1. NaAl3P2Se2 (P-4m2), temperature: 300, doping: 20: r2SCAN's bands with HSE06's correction to the gap (with spin-orbit coupling) calculated bandgap including spin-orbit coupling (negative if the bands overlap) 2.59 eV